Simulation summary

According to DFT (r2SCAN), Si4GeSn3 (space group P2) has a cell volume V of 204.2 Å³ and a number of formula units Z of 1. According to DFT (r2SCAN), LiScSi2O6 (space group C2/c) has a cell volume V (Z = 4) of 441.6 Å³. According to WC, Pt2CuIn (space group P4/mmm) has a cell volume V of 61.15 Å³ and a number of formula units Z of 1. According to WC, GePdNi₂Si₂ (space group P4mm, tetragonal) has a cell volume V of 80.33 Å³ and a number of atoms in the cell of 6. According to DFT-PBE, HfZrW4 (space group F-43m) has a cell volume V of 445.5 Å³ and a number of formula units Z of 4. At the DFT (r2SCAN) level, Rh₅CaP₂ (space group Immm, orthorhombic) shows a cell volume V of 245.0 Å³, a number of formula units Z of 2 and a volume per atom of 15.31 Å³. At the DFT (r2SCAN) level, GaLa₂Ge₂ (space group Amm2, orthorhombic) shows a cell volume V (20 atoms) of 497.6 Å³ and a volume per atom of 24.88 Å³. According to DFT (r2SCAN), Y2AlSi2 (space group Immm) has a cell volume V of 203.6 Å³ and a number of atoms in the cell of 10. According to DFT (r2SCAN), RhScPm₂O₆ (space group P2₁/c, monoclinic) has a cell volume V (Z = 2) of 247.4 Å³. According to SCAN, ZrAl₂BaO₆ (space group P4/mmm, tetragonal) has a cell volume V of 104.2 Å³, a number of atoms in the cell of 10 and a volume per atom of 10.42 Å³. At the hybrid DFT (HSE06) level, TaSnGaO₆ (space group Pbcn, orthorhombic) shows a cell volume V (Z = 4) of 396.4 Å³. At the r2SCAN+rVV10 level, PdPbCs₂Cl₆ (space group Fm3̄m, cubic) shows a cell volume V (Z = 4) of 1186 Å³ and a volume per atom of 29.66 Å³. At the DFT (r2SCAN) level, In₂KCP (space group P4mm, tetragonal) shows a cell volume V (5 atoms) of 127.8 Å³ and a volume per atom of 25.57 Å³. At the DFT (LDA) level, TiSTe (space group P2/m, monoclinic) shows a cell volume V of 128.6 Å³ and a number of atoms in the cell of 6. At the MACE-MPA-0 (machine-learned potential) level, RhNiCd2 (space group P4/mmm) (remark: doubtful: it relaxed to a cell whose proportions differ from the given one's by over 8%) shows a cell volume V of 65.09 Å³ and a number of atoms in the cell of 4. At the PBE+D3(BJ) level, InSbSeTe₂ (space group R3m, rhombohedral) shows a cell volume V (hexagonal axes) of 430.7 Å³ and a number of atoms in the cell of 15.